Calculated properties

Calculations on Co3Cu3Al2 (Amm2) (+1.5% biaxial strain in the (001) plane) with WC yield a calculated band gap Eg of 0.00 eV.

With r²SCAN, we obtain for Ca3AgIn2 (Cmmm) an atomic volume of 27.2 Å³ per atom.

With r²SCAN, we obtain for Sr2Pt3Ga4Sn (P-4m2) a real relative permittivity (n² − k²) at 633 nm of -7.9 and an imaginary part of the relative permittivity at 633 nm of 21.

Calculations on Mn2V2O7 (P21/c) with r2SCAN+U yield an electron density-of-states effective mass of 8.0 m0, a Nc at 300 K of 5.6e+20 cm⁻³, a ΔE to next CB (same spin) of 0.00 eV, an effective mass of holes of 7.3 m0, a hole density-of-states effective mass of 5.8 m0 and an effective density of states in the valence band at 300 K of 3.5e+20 cm⁻³.